Calculations on wurtzite AlN (space group P63mc) with DFT (PBEsol) yield a volume of the unit cell of 41.92 Å³ and a number of atoms in the cell of 4.
With HSEsol, we obtain for CaEuPdPtGe6 (space group Amm2) a cell volume V (Z = 2) of 389.5 Å³.
With PET-OMAD-S (machine-learned potential), we obtain for the Nb-Pd-Zn compound NbPd3Zn2 (space group P4/mmm) a unit cell volume of 86.45 Å³, a number of atoms in the cell of 6 and a volume per atom of 14.41 Å³.
With DFT (r2SCAN), we obtain for the hafnium zirconium titanium silicide Hf2ZrTiSi2 (space group Fmm2) a unit-cell volume (24 atoms) of 433.1 Å³.
Calculations on the magnesium tin chloride MgSnCl6 (space group R-3) with r2SCAN+rVV10 yield a unit cell volume (hexagonal axes) of 554.9 Å³, a number of atoms in the cell of 24 and a volume per atom of 23.12 Å³.
Calculations on full-Heusler TiMn2Ge (space group Fm-3m) with DFT (PBEsol) yield a unit cell volume (16 atoms) of 194.8 Å³.
Calculations on the sodium thallium gallium iodide NaTl3Ga2I6 (space group C2/m) with r2SCAN+rVV10 yield a unit cell volume (24 atoms) of 907.9 Å³ and a volume per atom of 37.83 Å³.
With HSE12s+SOC, we obtain for the scandium aluminum boride ScAl2B6 (space group P6/mmm) a unit-cell volume (9 atoms) of 79.84 Å³.
Calculations on AlB2-type NbB2 (space group P6/mmm) with LAK yield a cell volume V (Z = 1) of 28.63 Å³.
With DFT (r2SCAN), we obtain for the silver germanide Ag5Ge (space group Cmmm) a unit-cell volume (12 atoms) of 207.8 Å³ and a volume per atom of 17.32 Å³.
Calculations on rosiaite-type CaSb2O6 with DFT (PBE) yield a unit cell volume (9 atoms) of 125.2 Å³.
With B3LYP, we obtain for La4FeSb2S10 (space group Pbcm) a unit-cell volume (68 atoms) of 1638 Å³.
With DFT (r2SCAN), we obtain for Li3Mn2(P2O7)2 (space group P1) a conventional cell volume of 268.2 Å³ and a number of atoms in the cell of 23.
Calculations on TaZrCN (space group P6_3mc) with MACE-MPA-0 (machine-learned potential) yield a volume of the conventional unit cell of 93.28 Å³, a number of atoms in the cell of 8 and a volume per atom of 11.66 Å³.
Calculations on the rubidium lead tin iodide Rb2PbSnI6 (space group P4/mmm) with PET-OMat-S+D3(BJ) (machine-learned potential) yield a unit cell volume (10 atoms) of 483.0 Å³.
With DFT (PBEsol), we obtain for 1T-PdTe2 a unit cell volume (3 atoms) of 71.69 Å³.
Calculations on the Ni-Pt-Al compound NiPtAl12 (space group P-1) with PET-OMat-S (machine-learned potential) yield a unit cell volume (Z = 1) of 216.4 Å³.
Calculations on B20 CrGe (space group P2_13) with DFT (PBEsol) yield a conventional cell volume of 103.8 Å³ and a number of formula units Z of 4.
Calculations on Mg6GeO8 (space group Fm-3m) with TPSS yield a unit cell volume (Z = 4) of 602.8 Å³.
With DFT (r2SCAN), we obtain for Ta3SbN4O4 (space group Cm) a unit cell volume (Z = 2) of 326.6 Å³.
Calculations on NaI (space group Pm-3m) with TPSS yield a conventional cell volume (2 atoms) of 66.41 Å³.
With SevenNet-0 (machine-learned potential), we obtain for Mg2SSe (space group R3m) a conventional cell volume (hexagonal axes) of 300.3 Å³, a number of formula units Z of 3 and a volume per atom of 25.02 Å³.
Calculations on the rubidium lithium antimonide Rb2LiSb (space group P6_3/mmc) with HSE06+D3 yield a unit cell volume (8 atoms) of 275.7 Å³ and a volume per atom of 34.46 Å³.
With DFT (PBE), we obtain for Zr2Mo3C3Sn2 (space group P3m1) a unit cell volume of 181.5 Å³ and a number of atoms in the cell of 10.
Calculations on the Mg-Ni-Zn compound MgNiZn (space group Imma) with DFT (r2SCAN) yield a unit cell volume of 169.8 Å³, a number of formula units Z of 4 and a volume per atom of 14.15 Å³.
Calculations on CuSc2O3(TeO3) (space group Pc) with r2SCAN+rVV10 yield a unit cell volume (Z = 2) of 249.4 Å³.
Calculations on face-centered cubic Ac with DFT (r2SCAN) yield a unit-cell volume of 184.6 Å³ and a number of atoms in the cell of 4.
With DFT (r2SCAN), we obtain for the strontium calcium molybdenum oxide SrCaMoO5 (space group I4/mmm) a unit-cell volume (32 atoms) of 466.9 Å³ and a volume per atom of 14.59 Å³.
With hybrid DFT (HSE06), we obtain for NaNO2 (space group Imm2) a cell volume (Z = 2) of 108.1 Å³.
With DFT (r2SCAN), we obtain for Nb3Ni7B2 (space group R-3m) a conventional cell volume (hexagonal axes, 36 atoms) of 411.5 Å³ and a volume per atom of 11.43 Å³.
Calculations on the Mn-Al compound MnAl (space group Pm-3m) with rSCAN (remark: doubtful) yield a unit cell volume (Z = 1) of 27.67 Å³.
Calculations on α-NaAlO2 (space group R-3m) with DFT (PBE) yield a volume of the conventional unit cell (hexagonal axes) of 117.1 Å³, a number of formula units Z of 3 and a volume per atom of 9.759 Å³.